First-principles data

KBe2B3O7 in C2/c, positive charge carriers (holes)
functional: HSE06+SOC
S at carrier concentration 1e+18 cm⁻³ and T = 900 K: 834 μV K⁻¹
S at carrier concentration 1e+19 cm⁻³ and T = 900 K: 635 μV K⁻¹
S at carrier concentration 1e+20 cm⁻³ and T = 900 K: 437 μV K⁻¹
S at carrier concentration 1e+21 cm⁻³ and T = 900 K: 240 μV K⁻¹

Ba4Zr3TiO12 in I4mm, electron transport
functional: HSE06+SOC
S at carrier concentration 1e+18 cm⁻³ and T = 900 K: -724 μV K⁻¹
S at carrier concentration 1e+19 cm⁻³ and T = 900 K: -526 μV K⁻¹
S at carrier concentration 1e+20 cm⁻³ and T = 900 K: -330 μV K⁻¹
S at carrier concentration 1e+21 cm⁻³ and T = 900 K: -150 μV K⁻¹

Li2PO2N in Cmc21, positive charge carriers (holes)
functional: HSE06+SOC
remark: The holes are so heavy that they may hop rather than move in bands, which the calculation assumes
S at carrier concentration 1e+18 cm⁻³ and T = 900 K: 912 μV K⁻¹
S at carrier concentration 1e+19 cm⁻³ and T = 900 K: 714 μV K⁻¹
S at carrier concentration 1e+20 cm⁻³ and T = 900 K: 516 μV K⁻¹
S at carrier concentration 1e+21 cm⁻³ and T = 900 K: 316 μV K⁻¹

CdAl4O7 in C2/c, positive charge carriers (holes)
functional: HSE06+SOC
S at carrier concentration 1e+18 cm⁻³ and T = 900 K: 735 μV K⁻¹
S at carrier concentration 1e+19 cm⁻³ and T = 900 K: 537 μV K⁻¹
S at carrier concentration 1e+20 cm⁻³ and T = 900 K: 337 μV K⁻¹
S at carrier concentration 1e+21 cm⁻³ and T = 900 K: 129 μV K⁻¹

Sr2Mg(BO3)2 in R-3m, electron transport
functional: r²SCAN+SOC
S at carrier concentration 1e+18 cm⁻³ and T = 900 K: -563 μV K⁻¹
S at carrier concentration 1e+19 cm⁻³ and T = 900 K: -366 μV K⁻¹
S at carrier concentration 1e+20 cm⁻³ and T = 900 K: -181 μV K⁻¹
S at carrier concentration 1e+21 cm⁻³ and T = 900 K: -68 μV K⁻¹

BeCdSn2As4 in I-4, electrons
functional: HSE06+SOC
S at carrier concentration 1e+18 cm⁻³ and T = 900 K: -456 μV K⁻¹
S at carrier concentration 1e+19 cm⁻³ and T = 900 K: -290 μV K⁻¹
S at carrier concentration 1e+20 cm⁻³ and T = 900 K: -158 μV K⁻¹

Ba4In6O13 in Iba2, holes
functional: r²SCAN+SOC
remark: The undoped crystal's own electrons and holes change the coefficient by 10 μV/K or more up to 10¹⁸ per cm³ at 900 K, and the second set's often at heavier doping and lower temperature too. Those values hang on the gap, and on giving electrons and holes the same relaxation time. r2SCAN usually makes a gap too narrow. HSE06 gives these bands a gap of 1.65 eV
S at carrier concentration 1e+18 cm⁻³ and T = 900 K: 498 μV K⁻¹
S at carrier concentration 1e+19 cm⁻³ and T = 900 K: 397 μV K⁻¹
S at carrier concentration 1e+20 cm⁻³ and T = 900 K: 201 μV K⁻¹
S at carrier concentration 1e+21 cm⁻³ and T = 900 K: 41 μV K⁻¹

chlorspodiosite (Ca2(PO4)Cl), electron transport
functional: r²SCAN+SOC
S at carrier concentration 1e+18 cm⁻³ and T = 900 K: -565 μV K⁻¹
S at carrier concentration 1e+19 cm⁻³ and T = 900 K: -368 μV K⁻¹
S at carrier concentration 1e+20 cm⁻³ and T = 900 K: -183 μV K⁻¹
S at carrier concentration 1e+21 cm⁻³ and T = 900 K: -62 μV K⁻¹